Calculated properties

With HSE06 hybrid DFT, we obtain for BeBCN₃ [No. 176] a unit cell volume (Z = 2) of 135.4 Å³.
With B3LYP, we obtain for BeZn₈In₇P₈S₈ [No. 160] a cell volume V (hexagonal axes, 96 atoms) of 2225 Å³.
Calculations on CoRh2Pt2 [P4/mmm] with r2SCAN meta-GGA yield a unit cell volume of 139.4 Å³, a number of atoms in the cell of 10 and a volume per atom of 13.94 Å³.
With DFT (PBEsol), we obtain for Cr₃Fe₅ [No. 65] (remark: doubtful) a volume of the conventional unit cell (16 atoms) of 167.7 Å³.
Calculations on TiNb₄ [No. 166] with DFT-LDA yield a unit cell volume (hexagonal axes) of 256.4 Å³ and a number of atoms in the cell of 15.
With DFT (PBEsol), we obtain for ZrMn2As2 [I4/mmm] a cell volume V (10 atoms) of 151.3 Å³ and a volume per atom of 15.13 Å³.
Calculations on Na₃CeF₇ [No. 8] with r2SCAN meta-GGA yield a cell volume V of 328.0 Å³ and a number of formula units Z of 2.
With PET-OMat-S (machine-learned potential), we obtain for Cu₈GaGe₂ [No. 71] a conventional cell volume (22 atoms) of 291.5 Å³.
With MACE-MPA-0 (machine-learned potential), we obtain for Zr₃C₂ [No. 166] a unit-cell volume (hexagonal axes, 15 atoms) of 235.6 Å³.
Calculations on C₃₀H₂₀ [No. 2] with DFT-LDA yield a cell volume (100 atoms) of 906.0 Å³.
Calculations on MoN [P63/mmc] with r2SCAN meta-GGA yield a unit cell volume (8 atoms) of 79.90 Å³.
Calculations on Li₆BaZn₂ [No. 123] with DFT (PBEsol) yield a volume of the conventional unit cell of 198.0 Å³ and a number of formula units Z of 1.
With DFT (PBEsol), we obtain for Ti₁₅Cd₆Bi₂As [No. 69] a cell volume V of 1679 Å³, a number of atoms in the cell of 96 and a volume per atom of 17.49 Å³.
Calculations on BiCoF6 [P-1] with r2SCAN+U yield a unit cell volume (16 atoms) of 235.8 Å³.
Calculations on Mo₃Au [No. 223] with DFT (PBEsol) yield a volume of the conventional unit cell (Z = 2) of 124.6 Å³.
Calculations on VNbO₄ [No. 4] with SevenNet-l3i5 (machine-learned potential) yield a cell volume of 129.8 Å³ and a number of atoms in the cell of 12.